* ZrF (R$\bar{3}$m): r²SCAN+rVV10 field gradient Vzz (Zr) 3.86 ×10²¹ V/m², field gradient's asymmetry (Zr) 0.00, quadrupole coupling size (Zr) 16.4 MHz, highest NQR line (Zr) 4.92 MHz, field gradient Vzz (F) -2.10 ×10²¹ V/m², field gradient's asymmetry (F) 0.00
* BaAg$_{2}$SnGe (I4mm): r2SCAN meta-GGA field gradient Vzz (Ba) 2.57 ×10²¹ V/m², field gradient's asymmetry (Ba) 0.00, quadrupole coupling size (Ba) 14.7 MHz, highest NQR line (Ba) 7.35 MHz, field gradient Vzz (Ag) 1.89 ×10²¹ V/m², field gradient's asymmetry (Ag) 0.60
* LaInSn$_{2}$ (P4/mmm): r2SCAN meta-GGA field gradient Vzz (La) -0.25 ×10²¹ V/m², field gradient's asymmetry (La) 0.00, quadrupole coupling size (La) 1.25 MHz, highest NQR line (La) 0.267 MHz, field gradient Vzz (In) 8.83 ×10²¹ V/m², field gradient's asymmetry (In) 0.00
* Na7H5O (Cmcm): r2SCAN meta-GGA field gradient Vzz (O) -3.48 ×10²¹ V/m², field gradient's asymmetry (O) 0.59, quadrupole coupling size (O) 2.15 MHz, highest NQR line (O) 0.610 MHz
* C$_{30}$H$_{30}$Dy$_{2}$N$_{2}$O$_{16}$ (P$\bar{1}$): r²SCAN+rVV10 field gradient Vzz (N) -7.25 ×10²¹ V/m², field gradient's asymmetry (N) 0.13, quadrupole coupling size (N) 3.58 MHz, highest NQR line (N) 2.80 MHz
* LaMgPt4 (F-43m): r2SCAN meta-GGA field gradient Vzz (La) 0.00 ×10²¹ V/m², field gradient Vzz (Mg) 0.00 ×10²¹ V/m²
* ThPtGa (P-62m): r2SCAN meta-GGA field gradient Vzz (Th) -18.1 ×10²¹ V/m², quadrupole coupling size (Th) 1361 MHz, highest NQR line (Th) 407 MHz, field gradient Vzz (Ga) -3.94 ×10²¹ V/m², field gradient's asymmetry (Ga) 0.68
* C$_{16}$H$_{10}$O$_{2}$S (P$\bar{1}$): r²SCAN+rVV10 field gradient Vzz (S) 18.6 ×10²¹ V/m², field gradient's asymmetry (S) 0.97, quadrupole coupling size (S) 31.3 MHz, highest NQR line (S) 18.0 MHz
* YPdAgSi$_{2}$ (I$\bar{4}$m2): r2SCAN meta-GGA field gradient Vzz (Y) 1.43 ×10²¹ V/m², field gradient's asymmetry (Y) 0.00, field gradient Vzz (Pd) -1.07 ×10²¹ V/m², field gradient's asymmetry (Pd) 0.00, quadrupole coupling size (Pd) 17.0 MHz, highest NQR line (Pd) 5.11 MHz
* EuAl3CmO7 (Cmm2): r2SCAN meta-GGA field gradient Vzz (Eu) -16.2 ×10²¹ V/m², field gradient's asymmetry (Eu) 0.23, quadrupole coupling size (Eu) 353 MHz, highest NQR line (Eu) 105 MHz
* KAgFeCl$_{5}$ (C2/c): r²SCAN+U+rVV10 field gradient Vzz (K) 1.28 ×10²¹ V/m², field gradient's asymmetry (K) 0.99, quadrupole coupling size (K) 1.87 MHz, highest NQR line (K) 1.08 MHz, field gradient Vzz (Ag) -14.5 ×10²¹ V/m², field gradient's asymmetry (Ag) 0.03
* La$_{3}$AgIn$_{2}$ (P4/mmm): r2SCAN meta-GGA field gradient Vzz (Ag) 2.53 ×10²¹ V/m², field gradient's asymmetry (Ag) 0.00, field gradient Vzz (In) -10.7 ×10²¹ V/m², field gradient's asymmetry (In) 0.00, quadrupole coupling size (In) 201 MHz, highest NQR line (In) 33.4 MHz
* NaZnAlF6 (P-31c): r2SCAN meta-GGA field gradient Vzz (F) -6.38 ×10²¹ V/m², field gradient's asymmetry (F) 0.69
* SiAsS$_{3}$ (C2/m): r²SCAN+rVV10 field gradient Vzz (Si) -0.33 ×10²¹ V/m², field gradient's asymmetry (Si) 0.50, field gradient Vzz (As) -18.7 ×10²¹ V/m², field gradient's asymmetry (As) 0.20, quadrupole coupling size (As) 141 MHz, highest NQR line (As) 70.7 MHz
* CsCdZnCl5 (C2/c): r²SCAN+rVV10 field gradient Vzz (Zn) -1.08 ×10²¹ V/m², field gradient's asymmetry (Zn) 0.41, quadrupole coupling size (Zn) 3.18 MHz, highest NQR line (Zn) 0.923 MHz
* PdSn3 (Cmcm): r2SCAN meta-GGA field gradient Vzz (Pd) 1.94 ×10²¹ V/m², field gradient's asymmetry (Pd) 0.95, quadrupole coupling size (Pd) 31.0 MHz, highest NQR line (Pd) 8.25 MHz